DFT results

We ran DFT (r2SCAN) on Al2Ag2La in I4/mmm, tetragonal (under biaxial strain of +0.75% in the (110) plane) and found that its ε_zz (z normal to the (110) plane) is -0.819 %.
When SnLi2Te3 in Cc, monoclinic is calculated with SevenNet-0 (machine-learned potential), the K_0 is 18 GPa.
We ran DFT (r2SCAN) on YbPt in Pnma and found that its abs(m_spin) on Yb (SOC) is 0.28 μ_B.
When AlTi2C MAX phase is calculated with SCAN, the E_f is -0.80 eV/atom.